First-principles data

crystal & symmetry & method & result \\
\hline
Ag$_2$CuInS$_4$ & I-4, #82 & r2SCAN & first-neighbor distance r(Cu–S) 2.25 Å; first-neighbor distance r(In–S) 2.48 Å; first-neighbor distance r(Ag–S) 2.49 Å \\
Sr$_3$GaAs$_3$ & Pnma, #62 & r2SCAN+rVV10 & first-neighbor distance r(Ga–As) 2.48 Å; first-neighbor distance r(Sr–Ga) 3.10 Å; first-neighbor distance r(Sr–As) 3.13 Å \\
GaAlP$_2$S$_8$ & P222, #16 & r2SCAN+rVV10 & first-neighbor distance r(P–S) 2.06 Å; first-neighbor distance r(Al–S) 2.25 Å; first-neighbor distance r(Ga–S) 2.27 Å \\
Y$_6$C$_2$Se$_3$S & C2/m, #12 & r2SCAN & first-neighbor distance r(Y–C) 2.46 Å; first-neighbor distance r(Y–S) 2.74 Å; first-neighbor distance r(Y–Se) 2.82 Å \\
EuNiIn$_4$ & Cmcm, #63 & r2SCAN & first-neighbor distance r(Ni–In) 2.53 Å; nearest-neighbour spacing d(In–In) 2.91 Å; first-neighbor distance r(Eu–In) 3.30 Å \\
Mg$_6$PdAu$_3$ & P2$_1$/m, #11 & r2SCAN & first-neighbor distance r(Mg–Pd) 2.67 Å; first-neighbor distance r(Mg–Au) 2.71 Å; nearest-neighbour spacing d(Mg–Mg) 2.92 Å \\
Pd$_8$Au$_2$Ge & C2/m, #12 & r2SCAN & first-neighbor distance r(Pd–Ge) 2.49 Å; nearest-neighbour spacing d(Pd–Pd) 2.67 Å; first-neighbor distance r(Pd–Au) 2.71 Å \\
Ti4NbN & C2/c & r2SCAN & first-neighbor distance r(Ti–N) 2.01 Å; first-neighbor distance r(Ti–Nb) 2.73 Å \\